Computed values

Q: What does r2SCAN0 give for B2 TiCo [Pm-3m]?
A: The cell volume is 27.68 Å³ and the number of formula units Z is 1.